Simulation summary

With r2SCAN+rVV10, we obtain for Ta(110) (Im-3m) on a CaSnO3(10-14) (R-3) substrate a shortest film–substrate distance of 1.99 Å and an interface dipole potential step ΔV of 1.08 eV.